r²SCAN gives tetragonal Ni-Rh-Pt compound Ni2RhPt (space group I-4m2) a Ni 3d PDOS at E_F (states/eV/Ni atom) of 1.12, a Rh 4d PDOS at E_F (states/eV/Rh atom) of 0.66 and a Pt 5d PDOS at E_F (states/eV/Pt atom) of 0.40.
r²SCAN predicts that SrCu2BS4 (space group I-42m) has a Sr 4d PDOS at E_F (states/eV/Sr atom) of 0.060, a Cu 3d PDOS at E_F (states/eV/Cu atom) of 0.67, a B 2p PDOS at E_F (states/eV/B atom) of 0.045 and a S 3p PDOS at E_F (states/eV/S atom) of 0.49.
r²SCAN predicts that Rh2Pd3Pt2 (space group C2/m) has a Rh 4d PDOS at E_F (states/eV/Rh atom) of 1.28, a Pd 4d PDOS at E_F (states/eV/Pd atom) of 0.72 and a Pt 5d PDOS at E_F (states/eV/Pt atom) of 0.94.
r²SCAN predicts that hexagonal terbium manganese phosphide (Tb2Mn12P7) (space group P-6) has a Tb 5d PDOS at E_F (states/eV/Tb atom) of 0.47, a Mn 3d PDOS at E_F (states/eV/Mn atom) of 0.68 and a P 3p PDOS at E_F (states/eV/P atom) of 0.10.
r²SCAN predicts that CrFeB (space group Fmmm) has a Cr 3d PDOS at E_F (states/eV/Cr atom) of 0.63, a Fe 3d PDOS at E_F (states/eV/Fe atom) of 0.58 and a B 2p PDOS at E_F (states/eV/B atom) of 0.086.
r²SCAN+U predicts that monoclinic tungsten oxide (W2O5) (space group P2/m) has a W 5d PDOS at E_F (states/eV/W atom) of 0.33 and an O 2p PDOS at E_F (states/eV/O atom) of 0.052.
r²SCAN predicts that orthorhombic Ag3Te2Se (space group Immm) has an Ag 4d PDOS at E_F (states/eV/Ag atom) of 0.18, a Te 5s PDOS at E_F (states/eV/Te atom) of 0.011, a Te 5p PDOS at E_F (states/eV/Te atom) of 0.88 and a Se 4p PDOS at E_F (states/eV/Se atom) of 0.79.
r²SCAN gives orthorhombic Y-Co-Pd compound Y4CoPd3 (space group Pmm2) an Y 4d PDOS at E_F (states/eV/Y atom) of 0.77, a Pd 4d PDOS at E_F (states/eV/Pd atom) of 0.11 and a Co 3d PDOS at E_F (states/eV/Co atom) of 0.55.